AgCo2InTe6 (#1)
functional: r2SCAN+rVV10
unit cell volume (Z = 4): 1070 Å³